DFT results

VS [Pnma], +0.75% shear strain between [001] and [100]; PBEsol+DMFT; γ_el: 7.016 mJ/(mol K²)
RuCu₂Al₃ [P3̄m1, No. 164]; PBEsol+DMFT; γ_el: 4.542 mJ/(mol K²)